crystal; symmetry; theory; remark; result
bcc Fe; -; rVV10; -; "unit cell volume 22.92 Å³; number of atoms in the cell 2; volume per atom 11.46 Å³"
Cd5SSe2Te2; R3m, No. 160; PBE; -; "unit cell volume (hexagonal axes) 945.6 Å³; number of formula units Z 3"
In3Ir4Fe; P4/mmm, No. 123; GAM; doubtful: it relaxed to a cell whose proportions differ from the given one's by over 8%; "cell volume (Z = 1) 131.7 Å³; volume per atom 16.46 Å³"
SiTe2; Ibam, No. 72; LDA; -; "unit cell volume (12 atoms) 371.2 Å³; volume per atom 30.94 Å³"